{"compound": "A15 Cr3Ga", "method": "MACE-MPA-0 (a learned potential that was trained on PBE), at its own relaxed structure and not DFT's", "unit-cell volume [Å³]": 98.16, "number of atoms in the cell": 8}